Simulation summary

- InGeP in P3m1: PET-OMat-S (machine-learned potential) conventional cell volume (Z = 2) 154.1 Å³
- InSbSeTe$_2$ in P2$_1$/m, no. 11: PET-OMAD-S+D3(BJ) (machine-learned potential) volume of the conventional unit cell 272.8 Å³, number of atoms in the cell 10, volume per atom 27.28 Å³
- BiRuAl$_2$O$_6$ in R3, no. 146: PBEsol cell volume (hexagonal axes, Z = 3) 313.3 Å³
- Hg5S2Se2Te in Imm2: LDA unit cell volume (20 atoms) 556.4 Å³
- RhVSe$_4$ in P-42m, no. 111: PBEsol conventional cell volume 152.2 Å³, number of formula units Z 1
- alpha-hafnium molybdate: r²SCAN cell volume V 1061 Å³, number of atoms in the cell 66
- Cs$_2$O$_8$IBr in I-4m2, no. 119: LDA unit cell volume 440.1 Å³, number of formula units Z 2
- Ca$_6$Cu$_6$AsP$_3$Sb$_2$ in P-6, no. 174: PET-OMAD-S (machine-learned potential) conventional cell volume 331.3 Å³, number of formula units Z 1
- Sr$_3$BiN in Pm-3m, no. 221: r²SCAN+rVV10 cell volume 140.5 Å³, number of formula units Z 1
- Rh$_5$Ni$_3$ in Cmm2, no. 35: PET-OMat-S (machine-learned potential) unit-cell volume (Z = 2) 207.3 Å³
- Nb2Pd3 in Fmmm: PBEsol conventional cell volume 310.0 Å³, number of formula units Z 4
- CoScVS4 in C2/m: r²SCAN+rVV10 unit cell volume 490.3 Å³, number of atoms in the cell 28
- AlBN$_2$ in P-4m2, no. 115: PET-OMat-S (machine-learned potential) cell volume V (4 atoms) 32.81 Å³
- chalcopyrite CuInS2 in I-42d: r²SCAN cell volume V (Z = 4) 339.2 Å³
- Mg$_2$NiSi in P6$_3$/mmc, no. 194: PET-OMat-S (machine-learned potential) unit cell volume 126.9 Å³, number of atoms in the cell 8, volume per atom 15.86 Å³
- Sr$_4$As$_2$O in I4/mmm, no. 139: MACE-MPA-0 (machine-learned potential) volume of the unit cell 390.5 Å³, number of atoms in the cell 14
- Cs$_3$As$_2$Cl$_9$ in P-3m1, no. 164: r²SCAN volume of the unit cell 431.0 Å³, number of atoms in the cell 14, volume per atom 30.79 Å³
- Ge2C in I-4m2: r²SCAN conventional cell volume 181.0 Å³, number of formula units Z 4, volume per atom 15.09 Å³
- Na$_4$H$_2$O$_2$BrCl in Pm, no. 6: SevenNet-0 (machine-learned potential) cell volume (Z = 1) 166.8 Å³
- Al$_2$ScPd$_2$ in C2/m, no. 12: WC conventional cell volume (10 atoms) 166.0 Å³, volume per atom 16.60 Å³
- Co$_3$Ga in Fm-3m, no. 225: r²SCAN unit cell volume 182.6 Å³, number of atoms in the cell 16
- silicon in Ia-3, no. 206: PBEsol cell volume V (16 atoms) 288.0 Å³, volume per atom 18.00 Å³
- LaNiAl in P-62m, no. 189: PBE volume of the conventional unit cell (Z = 3) 182.6 Å³
- Cs$_2$TaCl$_4$I$_2$ in I4/mmm, no. 139: PET-MAD-S 1.6 (machine-learned potential) cell volume 638.2 Å³, number of atoms in the cell 18
- HfMn in Pm-3m, no. 221: MACE-MPA-0 (machine-learned potential) unit cell volume (Z = 1) 31.92 Å³
- Ba$_2$RhAs in Amm2, no. 38: r²SCAN+rVV10 conventional cell volume 238.4 Å³, number of atoms in the cell 8
- ε-FeSi-type nickel monosilicide: PBE unit cell volume (Z = 4) 92.25 Å³
- Ba4Ta2O9 in P63/m: HSE06 cell volume 530.6 Å³, number of atoms in the cell 30, volume per atom 17.69 Å³
- LuScTcAu in P4/nmm, no. 129: PBEsol volume of the unit cell 147.6 Å³, number of formula units Z 2
- Hg$_2$Cd$_3$S$_4$Se in R3m, no. 160: r²SCAN+D4 cell volume V (hexagonal axes) 780.5 Å³, number of formula units Z 3, volume per atom 26.02 Å³
- In$_2$SiSe$_3$ in P-1, no. 2: r²SCAN+rVV10 volume of the unit cell (Z = 2) 331.1 Å³
- TaMn$_2$Ga in P4/mmm, no. 123: r²SCAN unit-cell volume (Z = 1) 54.95 Å³, volume per atom 13.74 Å³